Calculated properties

Calculations on CrNi4Pt7 (P-1) with DFT-r2SCAN yield a nearest neighbours (Ni–Pt) of 2.60 Å and a nearest neighbours (Cr–Pt) of 2.65 Å.
With r2SCAN+U, we obtain for AgCuF3 (P6_3/mmc, no. 194) a nearest neighbours (Cu–F) of 1.85 Å and a nearest neighbours (Ag–F) of 2.45 Å.
With DFT-r2SCAN, we obtain for AgBa4Zn3 (Pmm2, no. 25) a nearest neighbours (Zn–Zn) of 2.60 Å, a nearest neighbours (Ag–Zn) of 2.68 Å, a nearest neighbours (Ba–Zn) of 3.37 Å and a nearest neighbours (Ba–Ag) of 3.48 Å.
Calculations on La5N4O (Immm, no. 71) with DFT-r2SCAN yield a nearest neighbours (La–N) of 2.54 Å and a nearest neighbours (La–O) of 2.63 Å.
With DFT-r2SCAN, we obtain for TiFePtZn (F-43m) a nearest neighbours (Fe–Zn) of 2.63 Å and a nearest neighbours (Ti–Fe) of 2.63 Å.
With r2SCAN+rVV10, we obtain for PuBr3-type neodymium bromide a nearest neighbours (Nd–Br) of 2.91 Å.
Calculations on C4TaTi2V (P2/m, no. 10) with DFT-r2SCAN yield a nearest neighbours (V–C) of 2.14 Å, a nearest neighbours (Ti–C) of 2.15 Å and a nearest neighbours (Ta–C) of 2.17 Å.
Calculations on RhSe3TlU (Cmcm, no. 63) with r2SCAN+rVV10 yield a nearest neighbours (Rh–Se) of 2.44 Å, a nearest neighbours (U–Se) of 2.81 Å and a nearest neighbours (Tl–Se) of 3.22 Å.